First-principles data

SOGGA predicts that ZrCu2Zn (space group Fm-3m) has a conventional cell volume of 228.0 Å³ and a number of atoms in the cell of 16.